Calculated properties

* strontium phosphide [Ia-3]: r2SCAN+rVV10 E_hull 28 meV atom⁻¹, E_coh per atom 3.83 eV/atom, mass density 3.02 g cm⁻³ [measured: Sr3P2 (phase not stated): density 2.68 g/cm³]
* HfIn₂MgO₆ [R3], ε = -4.5% along [11-20], all other strain components zero: PBEsol (remark: without LO-TO splitting) highest-frequency Γ mode without LO–TO splitting 695 cm-1
* AgCd₂O₆W [C2/m]: r2SCAN density-of-states mass of conduction electrons 5.4 mₑ, N_c at 300 K 3.1e+20 per cm³, CB1–CB2 separation within the CBM spin channel 1.54 eV, m_h* 8.6 mₑ, DOS effective mass m*_DOS (holes) 7.8 mₑ, effective density of states in the valence band at 300 K 5.5e+20 per cm³
* CoH₄Mg₂ [Cmcm]: HSE06 calculated VBM–CBM gap 1.54 eV
* Sc2CrRu5B2 [P4/mbm]: r2SCAN mean imaginary part of the interband dielectric function from 800 to 2500 nm 40
* AgAu₄Ga₃Sr₂ [P-4m2]: r2SCAN spectral width of the hyperbolic regime 0.00 eV, mean imaginary part of the interband dielectric function from 800 to 2500 nm 33
* europium oxyfluoride [R-3m]: r2SCAN elastic stiffness constant C11 208 GPa, elastic stiffness constant C12 89.6 GPa, elastic stiffness constant C13 92.6 GPa, elastic stiffness constant C33 198 GPa, elastic stiffness constant C44 71.3 GPa, elastic stiffness constant C14 14.6 GPa
* Ge₆Ir₇Tb₄ [Im-3m]: r2SCAN rigidity modulus 104 GPa, Young's modulus 260 GPa, Poisson ratio 0.25, mass density 13.7 g cm⁻³, bulk modulus under hydrostatic loading 172 GPa, universal anisotropy index A^U 0.06
* epsilon-Bi2O3 [Pccn], -1% uniaxial strain along [100]: revTPSS calculated VBM–CBM gap 2.37 eV [measured: Bi2O3 (phase not stated): band gap 2.8 eV (n-type)]
* FeGa₂Zr₆ [P-62m]: r2SCAN mass density 6.88 g cm⁻³, decomposition energy (negative if stable) 40 meV atom⁻¹, E_coh per atom 5.29 eV/atom, D(E_F) 0.94 per eV per atom
* C₁₄H₂₄AuKN₂O₆S₂ [P-1]: r2SCAN+rVV10 bulk modulus B_0 12 GPa
* IrSn₂ [Fm-3m]: PBEsol formation energy -0.29 eV/atom
* niobium gallium carbide MAX phase, under biaxial strain of +1.5% in the (0001) plane: PBEsol lowest zone-center optical phonon frequency (negative if imaginary) 83.74 cm-1
* BSnTa₂ [P6₃/mmc]: r2SCAN mean Bader charge on tantalum atoms 1.22 e, mean Bader charge on tin atoms -0.66 e, mean Bader charge on boron atoms -1.78 e
* defect chalcopyrite zinc aluminum selenide, temperature: 300, grain: 20, mass of: Zn, mass: 112.4: Boltzmann equation in r2SCAN, with Zn's mass set to 112.4 orientationally averaged lattice thermal conductivity κ_lat with boundary scattering in 20 nm grains and the mass of one element changed (r²SCAN-BTE, T = 300 K) 1.61 W m-1 K-1
* RhTc₃ [P6₃/mmc]: r2SCAN magnetic moment per atom 0.00 μB/atom